ordered PbGe0.5Si3.5 (space group Imm2, No. 44) was studied in PET-OMAD-S (machine-learned potential), where its wavenumber of the lowest-lying optical phonon at the Brillouin zone centre (negative if imaginary) equals 29.46 cm^-1, its directionally averaged linear coefficient of thermal expansion (CTE) at 300 K equals -0.347 ppm/°C, its average Grüneisen parameter at 300 K equals -0.045, its isobaric heat capacity at 300 K equals 108.85 J/(mol K) and its S(298.15 K) equals 151.55 J/(mol K). CoTi2O5 (space group Cmcm) was studied in a learned potential, quasi-harmonic to first order, at constant pressure, without any electrons' part, on a structure that the potential relaxed and DFT didn't, where its constant-pressure heat capacity at 300 K from a machine-learning potential equals 150.4 J/(mol K). Within DFT (r2SCAN), SrTa2O6 (space group Pnma) is found to have a phonon entropy Sph(50 K) of 13.5 J/(mol K), a phonon entropy Sph(100 K) of 47.7 J/(mol K), a phonon entropy Sph(200 K) of 121.5 J/(mol K), a phonon entropy Sph(298 K) of 183.6 J/(mol K), a phonon entropy Sph(600 K) of 318.6 J/(mol K) and a phonon entropy Sph(1000 K) of 427.5 J/(mol K). Within DFT (r2SCAN), NiCu3 (space group R-3m, No. 166) is found to have a ΔE_hull of 68 meV atom⁻¹, an atomisation energy per atom of 4.02 eV/atom, an electronic DOS g(EF) of 0.47 per eV per atom, a band-structure Sommerfeld coefficient γ_band of 4.40 mJ/(mol K²) and a density of 9.27 g/cm^3.